Calculated properties

When MnOF [R-3m] is calculated with r²SCAN+U, the splitting between the top valence band and the next same-spin band is 0.00 eV.
We ran DFT (r2SCAN) on ordered ScPd<sub>2</sub>Ga<sub>0.5</sub>Al<sub>0.5</sub> [P4/mmm] and found that its interband contribution to ε<sub>2</sub> at 3 eV is 7.6 and its interband contribution to ε<sub>2</sub> at 5 eV is 9.3.
When Ca<sub>4</sub>OS<sub>3</sub> [Pmn2<sub>1</sub>] is calculated with PBE0, the theoretical min. direct gap is 4.582 eV.
We ran DFT (r2SCAN) on TlTaF6 [Fm-3m] and found that its reciprocal of the direction-averaged inverse hole effective mass is 1.019 m0.
When B<sub>2</sub>Al<sub>4</sub>As<sub>5</sub>P [P3m1] is calculated with DFT (r2SCAN), the heat of formation is -0.27 eV/atom.
When the (001) surface of AuCu [I41/amd] (12.0 Å film) is calculated with DFT-PBEsol, the surface formation energy is 1.39 J/m2.
When CaNiAl<sub>3</sub> [I4mm] is calculated with DFT (r2SCAN), the average Ca Bader charge is 1.36 e, the average Ni Bader charge is -2.72 e and the average Al Bader charge is 0.45 e.
When Ti<sub>2</sub>MnAu<sub>2</sub>CoAl<sub>2</sub> [P-4m2] is calculated with DFT (LDA), the density of states within about 0.2 eV of the Fermi energy is 0.625 states/eV per atom and the largest single-site spin moment (m<sub>max</sub>) is 0.069 μ_B.
When the (010) facet of matsubaraite (Sr<sub>4</sub>Ti<sub>5</sub>Si<sub>4</sub>O<sub>22</sub>) [C2/m] (terminated by a half layer of Ti<sub>2</sub>O<sub>12</sub>, with Sr<sub>4</sub>Ti<sub>3</sub>Si<sub>4</sub>O<sub>10</sub> beneath) is calculated with DFT (r2SCAN), the surface formation energy is 1.33 J/m2.
When 2H-LiTaSe<sub>2</sub> is calculated with hybrid DFT (HSE06), the theoretical minimum vertical gap between the valence and conduction bands is 1.86 eV.
When SnZr on top of a-SiO<sub>2</sub> is calculated with DFT (r2SCAN) (remark: a learned potential made the glass), the WF_eff is 4.211 eV, the vacuum work function of the electrode cleaved from the insulator is 4.204 eV and the work of adhesion W<sub>ad</sub> for rigid separation is 0.455 J/m2.
When TiAsTe [Immm] is calculated with HSE06+SOC, the thermopower of the undoped material at 300 K assuming DOS-proportional scattering is -21 μV K⁻¹, the thermopower of the undoped material at 600 K assuming DOS-proportional scattering is -34 μV K⁻¹ and the thermopower of the undoped material at 900 K assuming DOS-proportional scattering is -34 μV K⁻¹.